Calculated properties

At the r²SCAN+U level, Rb3LiMn2ScF11 (C2/m) shows a net magnetic moment of 0.00 μB per formula unit.
According to DFT (PBEsol), Ni1 Si2 Zr1 (Cmcm) has a net magnetic moment of 0.00 μB per formula unit.
At the DFT (r2SCAN) level, shandite-type Co3InSnS2 shows a net magnetic moment of 0.00 μB per formula unit.
At the HSEsol level, CdMnTe2 (Cm) shows a net magnetic moment of 0.00 μB per formula unit.
At the PBE+U level, nickelous oxide (R-3m) shows a net magnetic moment of 0.00 μB per formula unit.
At the DFT (r2SCAN) level, O3 Rb2 Sb1 Tl1 (P213) shows a net magnetic moment of 0.00 μB per formula unit.
According to DFT (r2SCAN), Cu3 Mg2 Rh1 (R-3m) has a net magnetic moment of 0.00 μB per formula unit.
At the DFT (r2SCAN) level, As3 Sb1 Si2 Zn2 (C2) shows a net magnetic moment of 0.00 μB per formula unit.
According to PBEsol+SOC, Ga1 Mn1 Sn1 (I4/mmm) (remark: other calculations of this phase find no net moment) has a net magnetic moment of 2.19 μB per formula unit.
According to DFT (r2SCAN), Ga2 H2 Sr1 (P-3m1) has a net magnetic moment of 0.00 μB per formula unit.
According to HSEsol, RuCoCu2Al2 (Fmm2) (remark: another spin order may be lower) has a net magnetic moment of 3.00 μB per formula unit.
At the DFT (r2SCAN) level, Ga1 N4 V1 Zn2 (I-4) shows a net magnetic moment of 0.00 μB per formula unit.
According to hybrid DFT (HSE06), layered Li2MnO3 (C2/m) has a net magnetic moment of 0.00 μB per formula unit.
According to DFT (r2SCAN), Ga3 Lu1 O6 (I41/acd) has a net magnetic moment of 0.00 μB per formula unit.
According to hybrid DFT (HSE06), Cu1 F6 Pt1 (R-3) (remark: another spin order may be lower) has a net magnetic moment of 1.00 μB per formula unit.
According to DFT (r2SCAN), LiCd2AlSiP4 (C2) has a net magnetic moment of 0.00 μB per formula unit.
According to r²SCAN+rVV10, Au1 Pt7 Sb16 (R-3) has a net magnetic moment of 0.00 μB per formula unit.
According to r²SCAN+D4, Bi3 O2 Se3 (I4/mmm) has a net magnetic moment of 0.00 μB per formula unit.
According to DFT (r2SCAN), EuUO4 (R-3m) has a net magnetic moment of 7.00 μB per formula unit.
According to r²SCAN+rVV10, Bi1 Te3 Tl3 (R3c) has a net magnetic moment of 0.00 μB per formula unit.
At the PBEsol+SOC level, Al2 Mn1 O6 Ti1 (R3) (remark: not the ground state) shows a net magnetic moment of 5.00 μB per formula unit.
At the DFT (r2SCAN) level, wulfenite (lead molybdenum oxide) shows a net magnetic moment of 0.00 μB per formula unit.
At the DFT (LDA) level, TiCoCuZn (F-43m) shows a net magnetic moment of 0.00 μB per formula unit.
According to DFT (LDA), Co5 Mn1 (P4/mmm) (remark: doubtful) has a net magnetic moment of 4.77 μB per formula unit.
At the DFT (r2SCAN) level, Al3 B3 Be1 O12 Zr1 (R32) shows a net magnetic moment of 0.00 μB per formula unit.
According to HSEsol, Ag15HgCd8Ge7BSe32 (P1) has a net magnetic moment of 0.00 μB per formula unit.
According to vdW-DF2, Co1 In2 S4 (I-4) (remark: another spin order may be lower) has a net magnetic moment of 3.00 μB per formula unit.
According to r²SCAN+rVV10, SrInC6Se2 (P3) has a net magnetic moment of 0.00 μB per formula unit.
According to DFT (r2SCAN), Ga1 Ni1 Ta1 (Cmcm) has a net magnetic moment of 0.62 μB per formula unit.
According to DFT (r2SCAN), B1 Be7 Co4 Nb3 (Fm-3m) (remark: the magnetic order is undecided) has a net magnetic moment of 0.00 μB per formula unit.
At the r²SCAN+rVV10 level, scheelite-type potassium metaperiodate shows a net magnetic moment of 0.00 μB per formula unit.
According to B3LYP, anti-CdCl2-type yttrium hypocarbide has a net magnetic moment of 0.00 μB per formula unit.